Computed values

formula; space group; system; theory; remark; result
geikielite (MgTiO3); R-3; Na substituting for Ti, 1 in 8; HSE06; -; "lattice parameter along the a axis 5.088 Å; lattice parameter c 14.01 Å; mean dopant-site bond length (CN = 6) 2.283 Å; per-atom volume change ΔV/V0 2.813 %"
Cd2Zn2Te3Se; C2; -; derived from AMSET without the carriers' screening of phonons (r2SCAN's bands fitted to HSE06's, with spin-orbit coupling), and from the phonons' Boltzmann equation (r2SCAN+rVV10); -; p-type zT_max at 600 K with κ_lat extrapolated from 300 K 0.27
Ru on a CdSe(0001) substrate; -; -; r2SCAN with HSE06 band edges; "this method failed a lab check: a barrier's change between two contacts on one III–V crystal; this method failed a lab check: a barrier's change between two nitrides or other such compounds on Si or Ge"; "electron injection barrier -0.531 eV; hole injection barrier 1.95 eV"
Y2ScIn3Te6; C2/m; holes; r2SCAN with spin–orbit coupling; The undoped crystal's own electrons and holes change the coefficient by 10 μV/K or more up to 10¹⁹ per cm³ at 300 K, up to 10¹⁹ at 600 K and up to 10²⁰ at 900 K, and the second set's often at heavier doping and lower temperature too. Those values, of which some even have their sign reversed, hang on the overlap, and on giving electrons and holes the same relaxation time. r2SCAN can close a real gap. HSE06 gives these bands no gap; "(PF/τ)_max (300 K) 0.80 ×10¹⁰ W/(m K² s); (PF/τ)_max (600 K) 2.8 ×10¹⁰ W/(m K² s); (PF/τ)_max (900 K) 5.7 ×10¹⁰ W/(m K² s)"
Ba2GaSn3; Pmm2; -; r2SCAN; -; "Vzz at the Ga nucleus -2.25 ×10²¹ V/m²; quadrupole asymmetry parameter for gallium 0.66; magnitude of e²qQ/h at the Ga site 9.31 MHz; highest Ga NQR frequency 4.98 MHz"
V3O5F3; Cc; -; r2SCAN+U; -; "first-neighbor distance r(V–O) 1.64 Å; first-neighbor distance r(V–F) 1.89 Å"
Cs2TlMnCl6; Fm-3m; -; r2SCAN; -; mean Mn spin magnetic moment including the spin polarization it induces 4.13 Bohr magnetons
Cr5S8; C2/m; -; r2SCAN; -; ΔHf -1.0 eV/atom
BaCaCd2Sn2P4; R3m; (0001) facet; r2SCAN; -; surface energy 0.2 J m-2
Rb4MnF6; R-3c; -; r2SCAN+U; -; "ΔE to next VB (same spin) 0.00 eV; separation of the valence-band edges of the two spin channels 2.79 eV"
BaCo2GeO6; R-3c; -; r2SCAN+U; -; "density 5.40 g cm⁻³; energy relative to competing phases -13 meV per atom"
La2Ru12P7; P-6; -; r2SCAN; -; "first-neighbor distance r(Ru–P) 2.21 Å; first-neighbor distance r(La–P) 3.00 Å"